DFT results

Within HSE06+BSE, tetragonal lanthanum tantalate (space group I41/a) (+2.4% biaxial strain in the (001) plane) (remark: doubtful) is found to have a binding energy of the lowest direct exciton of 0.845 eV, an energy of the lowest bright exciton of 5.627 eV and a refractive index at 589 nm with excitons of 2.096. Within r2SCAN shifted to the HSE06 gap, triclinic HgO6PuZn2 (space group P1) is found to have a refractive index at 589 nm (at 57° from a) of 2.22, a refractive index at 589 nm (at 52° from b) of 2.23 and a refractive index at 589 nm (at 25° from c) of 2.42. hexagonal AlGeHf4N2 (space group P-6m2) was studied in r2SCAN meta-GGA, where its colour CIELAB (L*) equals 76, its colour CIELAB (a*) equals 3, its colour CIELAB (b*) equals -3 and its colour CIELAB (C*) equals 4. Within r2SCAN+rVV10 with HSE06 band edges, F-43m TaRuSb (110) on top of Pn-3m Cu2O (110) is found to have a valence offset (film less substrate) of 1.17 eV and a conduction offset (film less substrate) of 0.469 eV. Within r2SCAN meta-GGA, monoclinic CCeClN2 (space group P21/m) is found to have a nearest neighbours (C–N) of 1.21 Å, a nearest neighbours (Ce–N) of 2.53 Å and a nearest neighbours (Ce–Cl) of 3.02 Å. tetragonal ytterbium rhodium silicide (space group I4/mmm) was studied in r2SCAN meta-GGA, where its nearest neighbours (Rh–Si) equals 2.38 Å and its nearest neighbours (Yb–Si) equals 3.11 Å. the P63/mmc Zr2InN (0001)/P-421m BaS3 (001) interface was studied in r2SCAN+rVV10 (remark: this method failed a lab check: work of separation), where its work of separation equals 4.16 J/m². Within r2SCAN meta-GGA, MgGa2N2 (space group R-3m) is found to have a calculated band gap of 1.89 eV. La3UO6Cl3 (space group P63/m) was studied in HSE06 hybrid DFT, where its electronic permittivity equals 4.32, its refractive index equals 2.08, its birefringence equals 0.047, its reflectance below the gap equals 0.123 and its electronic polarisability equals 28.0 Å³ per formula unit. rhombohedral BiIn3O8Sr2 (space group R3m) was studied in r2SCAN meta-GGA (remark: signs depend on the cell's orientation), where its piezoelectric strain coefficient (d15) equals 4.3 pC/N, its piezoelectric strain coefficient (d22) equals -7.5 pC/N, its piezoelectric strain coefficient (d31) equals 1.1 pC/N and its piezoelectric strain coefficient (d33) equals -6.8 pC/N. Within HSE06 hybrid DFT, Na2Al2Sb3 (space group P21/c) is found to have a calculated least direct gap of 1.29 eV, a calculated band gap with spin-orbit coupling of 1.07 eV and a calculated least direct gap with spin-orbit coupling of 1.21 eV. tetragonal IrNi2Rh (space group I-4m2) was studied in r2SCAN meta-GGA, where its nearest neighbours (Ni–Ir) equals 2.56 Å and its nearest neighbours (Ni–Rh) equals 2.56 Å. hexagonal HScSn (space group P-6m2) was studied in r2SCAN meta-GGA, where its shear modulus equals 52 GPa and its Young's modulus equals 128 GPa. Within r2SCAN+rVV10, orthorhombic O16PbSn7 (space group Cmmm) is found to have a density of 7.32 g/cm³, an energy above competing phases of 5 meV/atom and a cohesive energy of 4.87 eV/atom. P-4m2 InGaP2 (100) [zincblende (110)] on top of P-4m2 InGaAs2 (100) [zincblende (110)] was studied in HSE06 hybrid DFT (remark: not checked against measurements), where its valence offset (film less substrate) equals -0.53 eV and its conduction offset (film less substrate) equals 0.68 eV. Within r2SCAN with HSE06 band edges, a silicon vacancy in HP-clinoenstatite magnesium metasilicate is found to have a zero phonon line (electron capture at charge 0) of 3.99 eV, a relaxation energy (electron capture at charge 0) of 3.62 eV, a mean phonon energy (electron capture at charge 0) of 73 meV, a lower bound on the Huang Rhys factor (electron capture at charge 0) of 49.3 and a classical barrier to nonradiative capture (electron capture at charge 0) of 0.01 eV. Ba2AgAu3Sb4 (space group P-4m2) was studied in r2SCAN+rVV10, where its states at Fermi level with spin-orbit coupling equals 0.37 per eV per atom. Sr2ZnPN (space group P21/m) was studied in HSE06 + spin-orbit coupling, where its undoped Seebeck coefficient (900 K) equals 416 μV/K. Hole carriers in cubic RhSbTh (space group F-43m) was studied in HSE06 + spin-orbit coupling, where its highest power factor over relaxation time (300 K) equals 24 ×10¹⁰ W/(m K² s), its highest power factor over relaxation time (600 K) equals 77 ×10¹⁰ W/(m K² s) and its highest power factor over relaxation time (900 K) equals 130 ×10¹⁰ W/(m K² s). Within r2SCAN+rVV10, orthorhombic InTe3Y4 (space group Cmmm) is found to have a field gradient Vzz (In) of 3.79 ×10²¹ V/m², a field gradient's asymmetry (In) of 0.17, a quadrupole coupling size (In) of 70.7 MHz and a highest NQR line (In) of 11.8 MHz. Within r2SCAN meta-GGA, tetragonal Bi2BrErO4 (space group P4/mmm) is found to have an electrons per atom (filled shells, Er 5d) of 1.1, a band centre from the valence band top (filled shells, Er 5d) of -3.13 eV, an electrons per atom (filled shells, Bi 6s) of 1.7, a band centre from the valence band top (filled shells, Bi 6s) of -8.33 eV, an electrons per atom (filled shells, Bi 6p) of 1.4 and a band centre from the valence band top (filled shells, Bi 6p) of -3.53 eV. Within DFT (PBEsol), tetragonal FrO2Sc (space group I-42d) is found to have a lowest optical phonon at the zone centre (negative if imaginary) of 37.49 cm⁻¹, a mean electronic relative permittivity of 3.770, a long-wavelength refractive index (mean over directions) of 1.942 and a birefringence (extraordinary less ordinary index) of -0.028. a NiSb/CdSe (0001) Schottky contact was studied in r2SCAN with HSE06 band edges (remark: this method failed a lab check: a barrier's change between two contacts on one III–V crystal; this method failed a lab check: a barrier's change between two nitrides or other such compounds on Si or Ge), where its electron barrier equals 0.29 eV and its hole barrier equals 1.12 eV. Experiment gives Li2ZrO3 (C2/c) a density of 4150 kg/m³ (298 K, theoretical density). Within r2SCAN meta-GGA, monoclinic Li2ZrO3 (space group C2/c) is found to have a density of 4.20 g/cm³, an energy above competing phases of -19 meV/atom and a cohesive energy of 5.84 eV/atom. tetragonal AgGa4InS4Se4 (space group P-42m) was studied in evGW0@r2SCAN, where its calculated band gap equals 1.58 eV. Within r2SCAN+rVV10 shifted to the HSE06 gap, monoclinic C10H10Li2O8S2 (space group P21/c) is found to have an onset of direct absorption at 1 per μm of 3.80 eV, a calculated onset above band gap of 0.00 eV, an onset of direct absorption at 10 per μm of 4.00 eV, a direct absorption at 589 nm of 0.00 per μm and an efficiency of an ideal solar cell 0.5 μm thick by direct absorption of 0.2 %. a vertical WSeS/PtS2 heterostructure of monolayers was studied in r2SCAN+rVV10, where its binding energy equals 16.18 meV/Å², its spacing equals 3.374 Å and its interface dipole equals -0.037 eV. Within r2SCAN meta-GGA, Ba3Cu2HgO6 (space group P4/mmm) is found to have an energy above hull of 20 meV/atom, a cohesive energy of 4.44 eV/atom, a density of 6.73 g/cm³ and a formation energy with spin-orbit coupling of -1.825 eV/atom. Within r2SCAN+U, weberite-type Ag2CrF7Ni is found to have a mean phonon frequency (Ag) of 80 cm-1, a mean phonon frequency (Ni) of 233 cm-1, a mean phonon frequency (Cr) of 342 cm-1 and a mean phonon frequency (F) of 292 cm-1. Ca2Bi2O2S3 (space group C2/m) was studied in r2SCAN meta-GGA, where its electron mass (along b) equals 0.18 m_e, its electron mass (at 9° from the normal to the bc plane) equals 1.2 m_e and its electron mass (at 9° from c) equals 5.8 m_e. triclinic F28H8K10LiN2RhZn6 (space group P1) was studied in r2SCAN+rVV10, where its energy of formation equals -2.43 eV/atom. Within HSE06 hybrid DFT, beta-tellurium trioxide is found to have a calculated least direct gap of 3.05 eV.